DFT results

Task: estimate the rVV10 result for Fe4O5 [Cmcm] (remark: in its own antiferromagnetic order).
Answer: total moment μ_tot 0.00 μB per formula unit